Computed values

At the r²SCAN level, the sodium lanthanum iridium oxide Na2LaIrO6 (P2_1/c) shows a net magnetic moment of 0.00 μB per formula unit.